crystal; system; theory; largest principal value of the PBEsol BTE lattice thermal conductivity tensor at 300 K [W/mK]; average lattice thermal conductivity of the isotopically pure crystal at 300 K (BTE, PBEsol) [W/mK]; proportion of heat-carrying phonon scattering caused by 4-phonon interactions at 300 K (Peierls-Boltzmann equation, DFT-PBEsol) [%]; mean free path at which the normalised cumulative κph reaches 0.5 at 300 K in PBEsol BTE calculations [nm]; lattice thermal conductivity along the a axis at 300 K from the Boltzmann transport equation with the PBEsol functional [W/mK]; b-axis lattice thermal conductivity κ_lat at 300 K (PBEsol, phonon BTE) [W/mK]
calcite-type gallium borate; temperature: 300, grain: 20; GGA-PBEsol; 16.48; 16.33; 3.0; 36.1; 15.86; 15.86